1. Sr4O3F2 (010) surface (C2/m), 3.6 Å thick film: HSEsol theoretical direct gap Eg,dir 3.172 eV